Calculated properties

| formula | space group | method | degree of spin polarisation at the Fermi energy [%] |
|---|---|---|---|
| CoPtIrO6 | P-31c | r2SCAN+U | 81 |
| AgPb2TeO6 | R3 | r²SCAN | 41 |
| Ba5Ga2Si2 | Ima2 | r²SCAN | 39 |